Simulation summary

At the DFT (r2SCAN) level, CaI2 [P-3m1] shows a unit cell volume of 128.2 Å³ and a number of formula units Z of 1.

According to DFT (r2SCAN), Lu5Y5Pt8Cu2Sn2Sb8 [I-4] has a unit cell volume of 2767 Å³ and a number of atoms in the cell of 120.

According to MACE-MPA-0 (machine-learned potential), Pb₄STe₃ [#123] has a unit-cell volume of 268.4 Å³, a number of formula units Z of 1 and a volume per atom of 33.55 Å³.

According to MS-PBEl, Al₂STe₂ [#109] has a cell volume of 707.1 Å³, a number of formula units Z of 4 and a volume per atom of 35.36 Å³.

According to DFT (r2SCAN), Bi₂Mg₄O₉ [#165] has a cell volume (30 atoms) of 344.4 Å³.

At the DFT (PBEsol) level, TiCo₆Ge₆ [#191] shows a cell volume V (Z = 1) of 161.8 Å³.

At the DFT (r2SCAN) level, Cu₂SiSSe₂ [#36] shows a unit-cell volume (Z = 4) of 467.6 Å³.

According to DFT (PBE), ZrSe2 [P42/nmc] has a conventional cell volume of 147.8 Å³, a number of atoms in the cell of 6 and a volume per atom of 24.64 Å³.

According to DFT (r2SCAN), AgAsO₂ [#5] has a unit cell volume (16 atoms) of 266.2 Å³.

At the WC level, ordered Sn₀.₂₅Ge₀.₅Si₀.₂₅ [#25] shows a unit-cell volume (4 atoms) of 99.56 Å³.

According to DFT (r2SCAN), Cu₁₆Fe₇ScSn₈Se₃₂ [#121] has a unit cell volume (128 atoms) of 2972 Å³.

According to DFT (r2SCAN), ordered CsBr₀.₅Cl₀.₅ [#123] has a cell volume (4 atoms) of 152.3 Å³.